Simulation summary

We ran r2SCAN on alpha-Na2PtO3 and found that its volume of the unit cell is 536.6 Å³ and its number of atoms in the cell is 48.